Calculated properties

DFT (r2SCAN) predicts that the HfSb(010) surface in Cmcm has a surface energy σ of 0.90 J/m2.

DFT (r2SCAN) gives the Sc5AsTe5(010) surface in C2/m a surface energy σ of 0.35 J/m2.

DFT (r2SCAN) gives the (001) surface of ZrS in P4/nmm a surface energy σ of 0.35 J/m2.

DFT (r2SCAN) gives the B19 RhMo(100) surface (terminated by RhMo over RhMo) a surface energy σ of 2.49 J/m2.

PET-OMat-S (machine-learned potential) predicts that the HfScGe4(010) surface in Amm2 (t_film = 7.6 Å) has a surface energy σ of 1.41 J/m2.

DFT (r2SCAN) gives the (230) surface of Mg2GaSbN4 in Pmn21 a surface energy σ of 1.47 J/m2.

DFT (r2SCAN) predicts that the Lu2CaO4(211) surface in Fd-3m (remark: may be polar) has a surface energy σ of 1.60 J/m2.

r²SCAN+rVV10 gives the Y2Sr5O8(001) surface in Cmcm a surface energy σ of 1.09 J/m2.

DFT (r2SCAN) predicts that the Sc6As5Te(131) surface in C2/m (terminated by Sc over Sc4As5Te) has a surface energy σ of 0.66 J/m2.

PET-MAD-S 1.6+D3(BJ) (machine-learned potential) predicts that the Cu2SiS3(100) surface in Cmc2_1 (t_film = 16.2 Å) has a surface energy σ of 0.46 J/m2.

DFT (r2SCAN) predicts that the (021) surface of Zr3Co in Cmcm (ending in Zr over ZrCo) has a surface energy σ of 1.85 J/m2.

r²SCAN+rVV10 gives the (101) surface of TmNiSn in Pnma (no spin) a surface energy σ of 1.43 J/m2.